Simulation summary

Formula, Symmetry, Functional, Result
La2PrNdO4Se3, Amm2, r2SCAN, electron mass (along a) 0.11 m_e; electron mass (along b) 2.4 m_e; electron mass (along c) 4.2 m_e
AgC4O2Br2, P21/c, r2SCAN+rVV10, electron mass (at 16° from the normal to the bc plane) 0.74 m_e; electron mass (at 16° from c) 2.2 m_e; electron mass (along b) 2.8 m_e
CaF6MgMn, "P-31c, trigonal", r2SCAN+U, electron mass (in the ab plane) 0.57 m_e; electron mass (along c) 0.60 m_e
Ca3O6W, "R-3, rhombohedral", r2SCAN, electron mass (in the ab plane) 2.1 m_e; electron mass (along c) 2.4 m_e
AgAuP2Rb4, "C2/m, monoclinic", r2SCAN+rVV10, electron mass (at 2° from the normal to the ab plane) 0.20 m_e; electron mass (along b) 0.59 m_e; electron mass (at 2° from a) 0.71 m_e
Ba2Te2S5, P-1, r2SCAN+rVV10, electron mass (at 13° from b) 0.91 m_e; electron mass (at 14° from the normal to the ab plane) 0.99 m_e; electron mass (at 6° from a) 5.6 m_e
C7H6N2O2S, "Pna21, orthorhombic", r2SCAN+rVV10, electron mass (along c) 1.3 m_e; electron mass (along a) 3.7 m_e; electron mass (along b) 5.5 m_e
O2PdSr, "Cmcm, orthorhombic", r2SCAN, electron mass (along c) 0.70 m_e; electron mass (along a) 0.94 m_e; electron mass (along b) 14 m_e
C16H18O2, "C2/c, monoclinic", r2SCAN+rVV10, electron mass (along b) 1.1 m_e; electron mass (along c) 1.8 m_e
Br7Ta3Te, "Cm, monoclinic", r2SCAN+rVV10, electron mass (at 8° from the normal to the ab plane) 2.2 m_e; electron mass (along b) 2.9 m_e; electron mass (at 8° from a) 4.3 m_e
BaPdUO6, P-31c, r2SCAN, electron mass (in the ab plane) 6.5 m_e; electron mass (along c) 12 m_e
Nb2MoO8, P1, r2SCAN, electron mass (at 11° from the normal to the bc plane) 0.91 m_e; electron mass (at 10° from b) 1.7 m_e; electron mass (at 11° from c) 2.5 m_e
Cl4KOOs, "C2/m, monoclinic", r2SCAN+rVV10, electron mass (at 4° from a) 4.1 m_e; electron mass (at 4° from the normal to the ab plane) 13 m_e; electron mass (along b) 21 m_e
AlPSi, "P3m1, trigonal", r2SCAN, electron mass (in the ab plane) 0.37 m_e; electron mass (along c) 0.34 m_e